PET-OMat-S+D3(BJ) (machine-learned potential) gives ZrSnSe4 (I-4) a volume of the conventional unit cell (Z = 2) of 358.0 Å³.
r²SCAN gives TaWCoBi (Cmcm) a unit cell volume of 306.9 Å³, a number of formula units Z of 4 and a volume per atom of 19.18 Å³.